Computed values

- HfVAl6 in P4/mmm: r2SCAN meta-GGA unscreened plasma energy of the conduction electrons 2.79 eV, unscreened plasma energy (minimum over polarisation directions) 2.23 eV, position of the lowest plasmon resonance 17.08 eV, solar absorptance αs (opaque) 47 %, visible light transmission (VLT) through a 10 nm film 14 %, width of the photon-energy range with hyperbolic dispersion 0.00 eV
- Y5ZrAs6 in C2/m: r2SCAN meta-GGA bare plasma frequency ωpl 3.19 eV, rms band velocity at the Fermi level 7.17 ×10⁵ m/s, product of electrical resistivity ρ and carrier mean free path λ 35.3 ×10⁻¹⁶ Ω m², minimum plasma frequency 3.08 eV, maximum plasma frequency 3.35 eV, product of resistivity and electron mean free path along the most favourable axis 31.9 ×10⁻¹⁶ Ω m²
- Ca7H12Cl2 in P-6: r2SCAN meta-GGA NLO coefficient d_powder 0.16 pm/V, max. d_SHG (all polarizations parallel) 0.23 pm/V, Miller's delta 0.006 pm/V
- C14H24Ge2 in C2/m: rVV10 (remark: doubtful) harmonic average of the effective mass of holes over crystal directions 2.572 mₑ